{"formula": "MgAgIn", "sg": "I4mm", "xc": "r2SCAN", "field gradient Vzz (Mg) [×10²¹ V/m²]": -0.78, "field gradient's asymmetry (Mg)": 0.00, "quadrupole coupling size (Mg) [MHz]": 3.74, "highest NQR line (Mg) [MHz]": 1.12, "field gradient Vzz (Ag) [×10²¹ V/m²]": -4.71, "field gradient's asymmetry (Ag)": 0.00}
{"formula": "Ni₂Rh₄Zn", "sg": "C2/m, No. 12", "xc": "r2SCAN", "field gradient Vzz (Ni) [×10²¹ V/m²]": -0.89, "field gradient's asymmetry (Ni)": 0.90, "quadrupole coupling size (Ni) [MHz]": 3.47, "highest NQR line (Ni) [MHz]": 1.96, "field gradient Vzz (Zn) [×10²¹ V/m²]": 0.97, "field gradient's asymmetry (Zn)": 0.41}
{"formula": "CuAuF₆", "sg": "P2₁/c, No. 14", "xc": "r2SCAN+U", "field gradient Vzz (Cu) [×10²¹ V/m²]": 23.5, "field gradient's asymmetry (Cu)": 0.21, "quadrupole coupling size (Cu) [MHz]": 125, "highest NQR line (Cu) [MHz]": 62.9}
{"formula": "NaIn(SeO₄)₂", "sg": "C2/m, No. 12", "xc": "r2SCAN", "field gradient Vzz (Na) [×10²¹ V/m²]": -0.95, "field gradient's asymmetry (Na)": 0.56, "quadrupole coupling size (Na) [MHz]": 2.40, "highest NQR line (Na) [MHz]": 1.26, "field gradient Vzz (In) [×10²¹ V/m²]": -2.61, "field gradient's asymmetry (In)": 0.05}
{"formula": "ordered SrIr₂Sb₀.₅As₁.₅", "sg": "P-4m2, No. 115", "xc": "r2SCAN", "field gradient Vzz (Sr) [×10²¹ V/m²]": 1.79, "field gradient's asymmetry (Sr)": 0.59, "quadrupole coupling size (Sr) [MHz]": 13.2, "highest NQR line (Sr) [MHz]": 2.13, "field gradient Vzz (Sb) [×10²¹ V/m²]": -17.7, "field gradient's asymmetry (Sb)": 0.00}
{"formula": "BaAgAsTe₃", "sg": "P2₁/m, No. 11", "xc": "r2SCAN+rVV10", "field gradient Vzz (As) [×10²¹ V/m²]": -6.25, "field gradient's asymmetry (As)": 0.67, "quadrupole coupling size (As) [MHz]": 47.0, "highest NQR line (As) [MHz]": 25.2}
{"formula": "Cs₂Mo₃O₁₀", "sg": "C2/c, No. 15", "xc": "r2SCAN", "field gradient Vzz (Cs) [×10²¹ V/m²]": 3.75, "field gradient's asymmetry (Cs)": 0.98, "quadrupole coupling size (Cs) [MHz]": 0.311, "highest NQR line (Cs) [MHz]": 0.060}
{"formula": "La₂BiH₃", "sg": "C2/m, No. 12", "xc": "r2SCAN", "field gradient Vzz (Bi) [×10²¹ V/m²]": 13.0, "field gradient's asymmetry (Bi)": 0.18, "quadrupole coupling size (Bi) [MHz]": 132, "highest NQR line (Bi) [MHz]": 22.0}